First-principles data

When SrGaSiH in P3m1 (+1% biaxial strain in the (0001) plane) is calculated with PBE+D3(BJ) (remark: doubtful: the gap is so narrow that the bands may be inverted), the mean electron effective mass is 0.27 electron masses. We ran GLLB-SC on wurtzite ZnO in P63mc (+1.6% biaxial strain parallel to (0001)) and found that its mean electron effective mass is 0.23 electron masses. Experiment gives unstrained ZnO (P63mc) an electron mass of 0.24 m_e (298 K). We ran PW91 on InAlN2 in P3m1 and found that its mean electron effective mass is 0.15 electron masses. When Y2ScInN4 in R-3m is calculated with LDA, the mean electron effective mass is 0.39 electron masses. We ran TASK on CsAu in Pm-3m and found that its mean electron effective mass is 0.28 electron masses. We ran r2SCAN on ScAlN2 in R3m and found that its mean electron effective mass is 1.81 electron masses. When HfSnC2 in P-4m2 is calculated with PBE, the mean electron effective mass is 0.31 electron masses. When MnCl3 in R3 is calculated with r²SCAN+rVV10, the mean electron effective mass is 18.77 electron masses.